Simulation summary

Formula	Space group	Case	Functional	Remark	Result
Co5Rh	C2/m, no. 12	-	r²SCAN	-	magnetisation 1.80 T; spin polarisation at Fermi level -70 %
Sc5In2AlN8	C222, no. 21	substitutional O on the N site (O_N) (next to 1 Al, 1 In and 4 Sc), 1 in 16	MACE-MPA-0 (machine-learned potential)	-	substitution energy -3.1 eV
double perovskite Ba2InSbO6	-	-	r²SCAN	without LO-TO splitting	highest zone-center phonon frequency 750 cm-1
LiPH2O2 bilayer	-	-	r2SCAN+rVV10	-	work of separation 0.158 J/m²; shear stiffness 25.9 GPa/nm; gap between the layers' outermost nuclei 0.871 Å